Computed values

Pb$_4$Sn$_3$S$_6$Se (Cm, #8)
functional: r²SCAN
conventional cell volume (28 atoms): 742.5 Å³

6H hexagonal perovskite Ba$_3$SrTa$_2$O$_9$
functional: r²SCAN
unit cell volume (30 atoms): 497.4 Å³

CdHfF$_6$ (R-3, #148)
functional: r²SCAN
remark: doubtful: it relaxed to a cell whose proportions differ from the given one's by over 8%
unit cell volume (hexagonal axes): 382.0 Å³
number of formula units Z: 3

Ga$_2$Zr$_2$TeSe (P4mm, #99)
functional: r2SCAN+rVV10
conventional cell volume: 123.4 Å³
number of formula units Z: 1

MgHgTe$_2$ (Amm2, #38)
functional: r2SCAN0
cell volume: 543.0 Å³
number of formula units Z: 4

ScOI (C2/m, #12)
functional: rVV10
conventional cell volume: 544.4 Å³
number of atoms in the cell: 24

Ge3Si11C2 (Cm)
functional: GFN1-xTB (tight binding)
unit-cell volume: 619.5 Å³
number of atoms in the cell: 32
volume per atom: 19.36 Å³

beta-PbO (Pbcm, #57)
functional: LDA
unit-cell volume: 145.6 Å³
number of atoms in the cell: 8

double perovskite LiSr$_2$ReO$_6$ (Fm-3m, #225)
functional: r2SCAN+rVV10
conventional cell volume: 476.5 Å³
number of atoms in the cell: 40

CrHg$_3$ (I4/mmm, #139)
functional: r²SCAN
remark: not the ground state
cell volume V: 171.0 Å³
number of formula units Z: 2
volume per atom: 21.37 Å³

LiCu$_3$MnTeO$_6$ (C2, #5)
functional: r2SCAN+U
volume of the unit cell: 293.0 Å³
number of formula units Z: 2

NaZr$_2$Cl$_6$ (P-31m, #162)
functional: r²SCAN
unit-cell volume (Z = 1): 223.1 Å³

rock-salt YSb (Fm-3m, #225)
functional: HSE
unit-cell volume: 236.9 Å³
number of atoms in the cell: 8

SnTe$_2$ (Fdd2, #43)
functional: LDA
unit cell volume (Z = 24): 2820 Å³

ordered Ge$_{1.5}$Si$_{1.5}$N$_4$ (Pm, #6)
functional: GGA-PBEsol
cell volume V: 161.7 Å³
number of atoms in the cell: 14

LaCu$_6$P$_2$ (P4/mmm, #123)
functional: r²SCAN
conventional cell volume: 131.7 Å³
number of atoms in the cell: 9

Ta$_3$VW$_2$C$_3$ (P3m1, #156)
functional: GGA-PBEsol
cell volume V: 114.2 Å³
number of formula units Z: 1

Sn$_2$TeSe$_3$ (R-3m, #166)
functional: r2SCAN+rVV10
unit cell volume (hexagonal axes): 1021 Å³
number of formula units Z: 6
volume per atom: 28.37 Å³

Sc$_2$ZrN (Immm, #71)
functional: r2SCAN+SOC
volume of the unit cell: 146.9 Å³
number of formula units Z: 2

Y$_4$Sb$_2$Se$_3$ (P-43m, #215)
functional: PET-OMat-S+D3(BJ) (machine-learned potential)
unit cell volume: 316.3 Å³
number of formula units Z: 1
volume per atom: 35.15 Å³

Au$_2$Ag$_2$SnSb (R3m, #160)
functional: PET-OMAD-S (machine-learned potential)
unit-cell volume (hexagonal axes, Z = 3): 395.8 Å³

Mg$_3$MnSe$_2$Te$_2$ (R3m, #160)
functional: GGA-PBEsol
remark: not the ground state
volume of the conventional unit cell (hexagonal axes): 694.5 Å³
number of formula units Z: 3

Zr$_3$AlN (Cmcm, #63)
functional: r²SCAN
cell volume (20 atoms): 349.9 Å³
volume per atom: 17.50 Å³

TiSe$_2$ (R-3m, #166)
functional: r2SCAN+rVV10
cell volume V (hexagonal axes, 9 atoms): 204.5 Å³
volume per atom: 22.72 Å³